When cobalt phosphorus trisulfide in C2/m, No. 12 is calculated with r²SCANh, the Debye temperature (Θ<sub>D</sub>) is 292 K.
When electrons in rubidium tetraiodozincate in P2<sub>1</sub>/m, No. 11 is calculated with r²SCAN+SOC, the Seebeck coefficient at 900 K and a carrier concentration of 1e+18 cm⁻³ is -603 uV/K, the Seebeck coefficient at 900 K and a carrier concentration of 1e+19 cm⁻³ is -406 uV/K, the Seebeck coefficient at 900 K and a carrier concentration of 1e+20 cm⁻³ is -218 uV/K and the Seebeck coefficient at 900 K and a carrier concentration of 1e+21 cm⁻³ is -56 uV/K.
When SrPd<sub>6</sub>Cu<sub>6</sub> in Immm, No. 71 is calculated with DFT-r2SCAN, the unscreened free-electron (Drude) plasma energy is 4.12 eV, the minimum unscreened plasma energy over polarizations is 4.00 eV, the lowest-energy plasmon is 7.56 eV, the −ε<sub>1</sub>/ε<sub>2</sub> at 633 nm is 0.28, the solar energy absorption of an opaque layer is 39 % and the light transmittance τ<sub>v</sub> of a 10 nm layer is 29 %.
When Zn<sub>2</sub>SnS<sub>4</sub> in I-4, No. 82 is calculated with DFT-r2SCAN, the net magnetic moment μ is 0.0 μ_B/atom.